Computed values

Compound; Space group; Method; Result
orthorhombic Ta2NbCN2; Amm2; PET-OMAD-S (machine-learned potential); "unit cell volume 137.7 Å³; number of atoms in the cell 12; volume per atom 11.47 Å³"
triclinic BaCu2P2S6; P-1; r2SCAN; "cell volume V 257.0 Å³; number of formula units Z 1; volume per atom 23.36 Å³"
Hg2SeS; P-4m2; r2SCAN; volume of the conventional unit cell (4 atoms) 111.4 Å³
PbCo7F16; C2; r2SCAN+U; unit cell volume (Z = 2) 556.8 Å³
orthorhombic Mo3Ag; Cmmm; r2SCAN; unit cell volume (Z = 2) 128.0 Å³
monoclinic Sc2GaAlO6; Cm; PBEsol; "unit-cell volume 218.0 Å³; number of formula units Z 2; volume per atom 10.90 Å³"
orthorhombic Cu4Te5Se; Pmmn; r2SCAN+rVV10; "conventional cell volume 471.0 Å³; number of formula units Z 2; volume per atom 23.55 Å³"
double perovskite Cs2NaYBr6; -; PET-OMat-S (machine-learned potential); "volume of the conventional unit cell 1521 Å³; number of formula units Z 4"
TaBF8; P21; r2SCAN+rVV10; "unit-cell volume 256.0 Å³; number of atoms in the cell 20; volume per atom 12.80 Å³"
monoclinic CuAgAl10; C2/m; EAM (force field); unit cell volume (Z = 2) 390.1 Å³
monoclinic Zr2TiSSe5; Cm; LDA; "unit cell volume 397.9 Å³; number of atoms in the cell 18"
CeZr6Sn16TcO48; C2/m; PBE0; unit cell volume (Z = 2) 1752 Å³
trigonal AlP; P-3m1; r2SCAN+rVV10; unit-cell volume (4 atoms) 84.56 Å³
NaTaO3; Fd-3m; r2SCAN; "conventional cell volume 1126 Å³; number of atoms in the cell 80"
monoclinic CsRbCr2Cl6; P21; r2SCAN+rVV10; "volume of the unit cell 537.6 Å³; number of formula units Z 2"
tetragonal CaMg3Ga4; P4/mmm; r2SCAN; cell volume (8 atoms) 159.0 Å³